DFT results

InMo3Se4 [P-1] by DFT-r2SCAN → magnetic moment per atom 0.0 μ_B/atom
cubic O7 Si2 V2 [Fd-3m, no. 227] by r²SCAN+U → magnetic moment per atom 0.4 μ_B/atom
trigonal RuCo3Ni2 intermetallic [P3m1, no. 156] by rMS-RPBEl → magnetic moment per atom 1.1 μ_B/atom
hexagonal lithium beryllium silicide (LiBeSi) [P63/mmc, no. 194] by DFT-PBEsol → magnetic moment per atom 0.0 μ_B/atom